Computed values

According to r2SCAN with HSE06 band edges, Si on the Al site in ordered In0.5Al0.5N in I-42d (in equilibrium with the phases into which the crystal would decompose) has a formation energy with Fermi level in mid gap of -1.00 eV.
At the r2SCAN+U level, IrFe2MnO6 in I2_12_12_1 shows a largest atomic moment of 3.95 μB, a magnetisation of 0.11 T and a lead of parallel spins over the best other order of -76 meV per magnetic atom.
According to r2SCAN meta-GGA, YRuIr in Imma (-3% biaxial strain in the (001) plane) has a lowest optical phonon at the zone centre (negative if imaginary) of 72.62 cm⁻¹.
According to r2SCAN+rVV10, C10H16MnO9S in P2_1 has a field gradient Vzz (Mn) of 1.49 ×10²¹ V/m², a field gradient's asymmetry (Mn) of 0.59, a quadrupole coupling size (Mn) of 11.9 MHz, a highest NQR line (Mn) of 3.36 MHz, a field gradient Vzz (S) of -25.5 ×10²¹ V/m² and a field gradient's asymmetry (S) of 0.65.
At the r2SCAN+U and HSE06 level, Ti2VO10P2 in P2_1/c shows a static dielectric constant of 12.0.
At the HSE06 hybrid DFT level, GaInPSb in Pm shows a formation energy of -0.25 eV per atom.
At the GGA-PBEsol level, GaCuZrSe3 in Cmcm shows a volume of 20.6 Å³ per atom.
At the SCAN level, ordered In0.5Al0.5Cl3 in C2 shows an electron effective mass of 0.92 electron masses.